{"compound": "Y2ScAs2", "space_group": "P4/mbm, #127", "method": "r2SCAN", "stiffness matrix element C11 [GPa]": 137, "stiffness matrix element C12 [GPa]": 59.8, "stiffness matrix element C13 [GPa]": 49.3, "stiffness matrix element C33 [GPa]": 156, "stiffness matrix element C44 [GPa]": 57.2, "stiffness matrix element C66 [GPa]": 55.7}
{"compound": "La–Al–O glass (20 at.% La, 20 at.% Al and 60 at.% O)", "system": "carbon substituting for aluminum (C(Al)), mean across sites", "method": "HSE06", "remark": "this method missed its lab check; a learned potential made the glass", "vertical CTL (0 → +1) vs. VBM [eV]": 2.01, "E_c − E_vert(0→+1) [eV]": 3.26, "vertical CTL (-1 → 0) vs. VBM [eV]": 0.34, "E_c − E_vert(-1→0) [eV]": 4.92}
{"compound": "YbTcSi2O7", "space_group": "C2, #5", "method": "r2SCAN", "electron band mass [m_e]": 25.00}
{"compound": "Zn2PdO4", "space_group": "P4122, #91", "method": "r2SCAN", "Pugh ratio (K/G)": 2.94, "compressional wave velocity [km/s]": 6.28, "sound velocity v_T (shear mode) [km/s]": 3.04, "average sound velocity [km/s]": 3.42, "Debye temperature [K]": 458, "κ_L,min [W/m·K]": 1.4}
{"compound": "NbVO4", "space_group": "C2/m, #12", "method": "r²SCAN+U", "G [GPa]": 62.1, "Young's modulus [GPa]": 167, "Poisson ratio": 0.34, "theoretical density [g/cc]": 4.49, "bulk modulus [GPa]": 177, "elastic anisotropy index Aᵁ": 0.79}
{"compound": "BaSr4Zn2", "space_group": "Cmmm", "method": "r2SCAN", "mean Bader effective charge Q_B of Zn [e]": -1.59}
{"compound": "CaCo2AsN", "space_group": "Cmcm, #63", "method": "r2SCAN", "electric field gradient (EFG) V_zz at nitrogen nuclei [×10²¹ V/m²]": -1.40, "EFG asymmetry parameter η at the N site": 0.60, "N quadrupolar coupling magnitude [MHz]": 0.691, "highest NQR transition frequency for N [MHz]": 0.622}
{"compound": "Rb2K2OsO4", "space_group": "C2/m, #12", "method": "r2SCAN", "atomic volume [Å³/atom]": 20}
{"compound": "ScSiSe3", "space_group": "R-3, #148", "method": "r²SCAN + spin-orbit coupling", "remark": "The undoped crystal's own electrons and holes change the coefficient by 10 μV/K or more up to 10¹⁸ per cm³ at 900 K, and the second set's often at heavier doping and lower temperature too. Those values hang on the gap, and on giving electrons and holes the same relaxation time. r2SCAN usually makes a gap too narrow. HSE06 gives these bands a gap of 2.02 eV", "relaxation-time-normalized electrical conductivity of the undoped crystal at 900 K [×10¹⁸ per Ω m s]": 0.0028}
{"compound": "SrMg3GeN4", "space_group": "I41/a, #88", "method": "r²SCAN shifted to the HSE06 gap", "static refractive index n(0)": 2.16, "high-frequency dielectric constant ε_∞": 4.69, "refractive index n (λ = 589 nm)": 2.25, "birefringence Δn at long wavelengths": 0.039, "optical birefringence at 589 nm": 0.050, "Abbe no.": 19}
{"compound": "YMnPt6", "space_group": "P4/mmm, #123", "system": "neutral manganese vacancy defect (Vac(Mn)), 32 atoms/cell", "method": "r2SCAN", "N(E) within ~0.4 eV of E_F [states/eV per atom]": 0.727, "near-E_F spin polarization [%]": 4.99, "total magnetization of the cell [μ_B]": 13.62, "highest spin moment of any atom [μ_B]": 4.094}
{"compound": "RaSr2S3", "space_group": "P-3m1, #164", "method": "r2SCAN", "cell parameter a [Å]": 4.397, "unit-cell edge length c [Å]": 10.86}